First-principles data

Calculations on Pt$_3$Mg$_2$Si$_2$ (space group R3m) with r2SCAN yield a resistivity times mean free path along worst axis of 13.3 ×10⁻¹⁶ Ω m².
With r2SCAN, we obtain for Al$_6$NiY$_2$Si$_4$ (space group R-3m) a resistivity times mean free path along worst axis of 73.5 ×10⁻¹⁶ Ω m².
Calculations on In$_3$ZnPd$_2$La$_3$ (space group P-62m) with r2SCAN yield a resistivity times mean free path along worst axis of 42.6 ×10⁻¹⁶ Ω m².
With r2SCAN, we obtain for HgCa$_2$ (space group Pnma) a resistivity times mean free path along worst axis of 33.7 ×10⁻¹⁶ Ω m².
Calculations on Zn$_2$Ir$_5$SiB$_2$ (space group P4/mbm) with r2SCAN yield a resistivity times mean free path along worst axis of 37.4 ×10⁻¹⁶ Ω m².
Calculations on Y3ZnS2 (space group Immm) with r2SCAN yield a resistivity times mean free path along worst axis of 26.5 ×10⁻¹⁶ Ω m².
With r2SCAN, we obtain for Ca2FeSi2 (space group C2/m) a resistivity times mean free path along worst axis of 144 ×10⁻¹⁶ Ω m².
Calculations on ScNi (space group Pnma) with r2SCAN yield a resistivity times mean free path along worst axis of 20.4 ×10⁻¹⁶ Ω m².
With r2SCAN, we obtain for GaIrRuSc (space group Pmmm) a resistivity times mean free path along worst axis of 12.7 ×10⁻¹⁶ Ω m².
With r2SCAN, we obtain for Y2CoCuC (space group P4/mmm) a resistivity times mean free path along worst axis of 22.4 ×10⁻¹⁶ Ω m².
With r2SCAN, we obtain for Rh$_2$ZrY$_2$ (space group Immm) a resistivity times mean free path along worst axis of 28.7 ×10⁻¹⁶ Ω m².
Calculations on Pt$_4$Ca$_5$Li$_4$ (space group I4/m) with r2SCAN yield a resistivity times mean free path along worst axis of 31.7 ×10⁻¹⁶ Ω m².
With r2SCAN, we obtain for La2MnGe4 (space group Amm2) a resistivity times mean free path along worst axis of 64.4 ×10⁻¹⁶ Ω m².
With r2SCAN, we obtain for La2Pd2Ge (space group C2/c) a resistivity times mean free path along worst axis of 131 ×10⁻¹⁶ Ω m².
Calculations on Pd$_3$NiTi$_2$ZrAs$_4$ (space group Pm) with r2SCAN yield a resistivity times mean free path along worst axis of 183 ×10⁻¹⁶ Ω m².
Calculations on Pd4Ge (space group Cmmm) with r2SCAN yield a resistivity times mean free path along worst axis of 16.6 ×10⁻¹⁶ Ω m².
With r2SCAN, we obtain for InPt$_2$Sc$_6$ (space group Immm) a resistivity times mean free path along worst axis of 42.2 ×10⁻¹⁶ Ω m².
Calculations on NiBaSb$_2$ (space group Cmcm) with r²SCAN+rVV10 yield a resistivity times mean free path along worst axis of 57.4 ×10⁻¹⁶ Ω m².
With r2SCAN, we obtain for Bi$_3$Zr$_2$Sc$_3$ (space group P6$_3$/mcm) a resistivity times mean free path along worst axis of 33.6 ×10⁻¹⁶ Ω m².
Calculations on CuCa$_2$Sr (space group Cmcm) with r2SCAN yield a resistivity times mean free path along worst axis of 24.5 ×10⁻¹⁶ Ω m².
Calculations on MgNi4Zn5 (space group P4/mmm) with r2SCAN yield a resistivity times mean free path along worst axis of 19.5 ×10⁻¹⁶ Ω m².
Calculations on AlZn$_5$Hf$_6$ (space group Immm) with r2SCAN yield a resistivity times mean free path along worst axis of 22.9 ×10⁻¹⁶ Ω m².
With r2SCAN, we obtain for Ta2VCr3 (space group R-3m) a resistivity times mean free path along worst axis of 11.4 ×10⁻¹⁶ Ω m².
With r2SCAN, we obtain for Pd$_2$BaF$_{11}$ (space group I4/mcm) a resistivity times mean free path along worst axis of 283 ×10⁻¹⁶ Ω m² and a spin polarisation of current of -100 %.